[r²SCAN+U+rVV10] KCu2FeCl6 [P-1]: μ_0M_s = 0.26 T, electron spin polarisation at ε_F = -100 %
[DFT-r2SCAN] Pb₂ZrTiO₆ [#107]: powder d_eff = 11.8 pm/V, maximum SHG coefficient d for parallel pump and harmonic polarizations = 13.9 pm/V, nonlinear optical Miller delta δ_M = 0.093 pm/V